First-principles data

r²SCAN run on MnCoPtAl (space group F-43m) finished: formation energy = -0.71 eV/atom